Calculated properties

With r²SCAN, we obtain for the interface between TiPt₃ and ZnO(10-10) a specific interface energy γi of 0.61 J/m². Calculations on MoSi₂ [#62] with r²SCAN yield a partial DOS of Mo 4d states at EF per eV and Mo atom of 0.18 and a partial DOS of Si 3p states at EF per eV and Si atom of 0.019. Calculations on MgGa₅O₈ [#216] with r²SCAN yield an imaginary dielectric function ε2 (interband only) at 0.5 eV of 0.00, an imaginary dielectric function ε2 (interband only) at 0.75 eV of 0.00, an imaginary dielectric function ε2 (interband only) at 1 eV of 0.00, an imaginary dielectric function ε2 (interband only) at 1.25 eV of 0.50, an imaginary dielectric function ε2 (interband only) at 1.5 eV of 3.9 and an imaginary dielectric function ε2 (interband only) at 2 eV of 1.5. Calculations on the (11-23) surface of MgZrRh2 [P63/mmc] with r²SCAN yield a surface energy γ of 1.71 J/m². Calculations on FePdNi [I4mm] with GGA-PBEsol yield a DOS near EF (about ±0.2 eV) of 0.763 states/eV per atom, an average band velocity magnitude at EF of 3.980 10⁵ m/s, a spin polarisation near the Fermi level of -55.08 %, an arithmetic mean of the Voigt and Reuss shear moduli of 86.53 GPa, an E_VRH of 227.7 GPa and a maximum atom-resolved spin moment of 2.821 μB. Calculations on K₅CuAs₂ [#194] with r2SCAN+rVV10 yield an average Bader volume per K atom of 25.3 Å³, an average Bader volume per Cu atom of 27.4 Å³ and an average Bader volume per As atom of 52.9 Å³. Calculations on V₂Pt₃ [#139] with r²SCAN yield a nearest-neighbour V–Pt distance of 2.66 Å and a closest Pt–Pt contact distance of 2.72 Å. With HSE, we obtain for the point defect Wᵢ in V₂WO₈ [#8] a trap level Et − Ev (+6/+5) of 1.90 eV and a trap depth Ec − Et (+6/+5) of 0.76 eV.